Calculated properties

[r2SCAN+rVV10] monoclinic Ba2 Cu2 S3 (No. 12): unit cell volume (14 atoms) = 355.5 Å³
[r2SCAN] monoclinic Br1 Cs1 Hg1 I2 (No. 11): cell volume V = 468.4 Å³, number of formula units Z = 2
[MACE-MPA-0 (machine-learned potential)] monoclinic O4 Pb1 Si1 (No. 4): volume of the unit cell (12 atoms) = 192.3 Å³
[r2SCAN+rVV10] wurtzite lithium chloride: cell volume V (4 atoms) = 80.28 Å³
[PBEsol] cubic Ba2 Sn1 Zn1 (No. 225): conventional cell volume (Z = 4) = 556.2 Å³
[r2SCAN] rhombohedral Al8 Li7 Pt4 Sr4 (No. 166): unit cell volume (hexagonal axes) = 1499 Å³, number of formula units Z = 3
[PBEsol] rhombohedral Ir1 Rb1 S2 (No. 160): cell volume (hexagonal axes, 12 atoms) = 247.9 Å³
[r2SCAN] hexagonal C1 Re2 (No. 194): volume of the unit cell = 69.06 Å³, number of formula units Z = 2
[r2SCAN] tetragonal In1 Mg3 Pt2 (No. 123): volume of the conventional unit cell = 106.5 Å³, number of atoms in the cell = 6, volume per atom = 17.75 Å³
[PET-OMat-S (machine-learned potential)] V2IrNi2Si4 (P3m1): volume of the conventional unit cell = 129.7 Å³, number of atoms in the cell = 9
[PBEsol] rhombohedral F6 Pt1 Zr1 (No. 148) (remark: doubtful): cell volume (hexagonal axes) = 408.2 Å³, number of atoms in the cell = 24, volume per atom = 17.01 Å³
[r2SCAN] orthorhombic Nb2 Ti3 Zn1 (No. 65): unit cell volume (12 atoms) = 200.1 Å³
[LDA] trigonal In8 S1 Se7 (No. 156): cell volume (16 atoms) = 444.9 Å³
[r2SCAN] trigonal F6 Mo1 Na1 Rb1 (No. 149): conventional cell volume (Z = 1) = 167.3 Å³
[PBEsol] monoclinic Al3 In1 Sr4 (No. 6): volume of the unit cell = 293.5 Å³, number of atoms in the cell = 8
[PET-OMat-S (machine-learned potential)] VNiPt2 (P4/mmm): unit cell volume = 55.49 Å³, number of formula units Z = 1
[r2SCAN+rVV10] CdI2-type magnesium iodide: volume of the conventional unit cell = 102.8 Å³, number of formula units Z = 1
[r2SCAN] tetragonal Ag1 F1 Ge1 Se1 (No. 129): unit-cell volume = 140.8 Å³, number of atoms in the cell = 8
[r2SCAN] Cd5MgS5Se (Cm): unit cell volume = 612.4 Å³, number of atoms in the cell = 24
[r2SCAN] tetragonal Fe1 Ir2 Sn1 (No. 123): cell volume (Z = 1) = 60.80 Å³
[r2SCAN] Ru (Fm-3m): cell volume = 54.22 Å³, number of atoms in the cell = 4
[r2SCAN] orthorhombic F1 O4 Ta1 Zr1 (No. 17): volume of the unit cell = 185.5 Å³, number of formula units Z = 2
[r2SCAN] tetragonal rubidium tetraperoxoniobate (Rb3Nb(O2)4) (No. 121): unit cell volume = 401.3 Å³, number of formula units Z = 2, volume per atom = 16.72 Å³
[r2SCAN] hexagonal Ag1 Al1 (No. 176): volume of the unit cell (Z = 6) = 214.7 Å³